Calculated properties

Task: estimate the r2SCAN result for epsilon-NbN.
Answer: cell volume V (Z = 4) 86.61 Å³ and volume per atom 10.83 Å³

Q: What does PBEsol give for cubic perovskite PbCsF₃?
A: The unit-cell volume (Z = 1) is 110.9 Å³ and the volume per atom is 22.18 Å³.

Task: estimate the PET-OMAD-S (machine-learned potential) result for tantalum oxide (Ta₂O₅) [Cmmm].
Answer: conventional cell volume (Z = 2) 192.9 Å³

Task: estimate the PBEsol result for Ga4PBi2Sb [I-42m].
Answer: unit cell volume 440.7 Å³ and number of formula units Z 2

Q: What does r2SCAN+SOC give for intermetallic BaCuZnAl [R3m]?
A: The volume of the unit cell (hexagonal axes) is 288.0 Å³ and the number of formula units Z is 3.

Q: What does r2SCAN give for cesium lead bromide (CsPbBr₃) [I4/mcm]?
A: The unit cell volume (20 atoms) is 814.7 Å³.

Q: What does HSE06 give for yttrium bismuth copper oxide (Y₇BiCu₁₆O₃₂) [P2]?
A: The volume of the conventional unit cell (56 atoms) is 612.1 Å³.

Q: What does r2SCAN give for LiCaPd [P4/nmm]?
A: The cell volume V (6 atoms) is 125.5 Å³.

Task: estimate the r2SCAN result for intermetallic MgPtAl₂ [Cmcm].
Answer: unit cell volume (Z = 4) 273.8 Å³

Task: estimate the PBEsol result for ordered Sr₀.₅Ca₀.₅Se₂ [C2/m].
Answer: unit cell volume 329.8 Å³ and number of atoms in the cell 12

Q: What does r2SCAN+rVV10 give for Hg7In32WSe24 [P1]?
A: The cell volume (Z = 1) is 1803 Å³.

Task: estimate the r2SCAN result for lanthanum scandium aluminum oxide (LaScAl₂O₆) [Imm2].
Answer: cell volume (Z = 2) 205.4 Å³

Q: What does r2SCAN give for Cs2SnCl2I2 [I4/mmm]?
A: The unit cell volume is 601.5 Å³ and the number of formula units Z is 2.

Q: What does rVV10 give for scandium bismuth selenide (ScBi₂Se₄) [R3̄m]?
A: The unit-cell volume (hexagonal axes) is 578.6 Å³ and the number of atoms in the cell is 21.

Q: What does PBE give for intermetallic HfCoGa₅ [P4/mmm]?
A: The cell volume (7 atoms) is 114.4 Å³.

Q: What does r2SCAN give for intermetallic LaZn [R3̄m]?
A: The unit-cell volume (hexagonal axes) is 158.3 Å³ and the number of atoms in the cell is 6.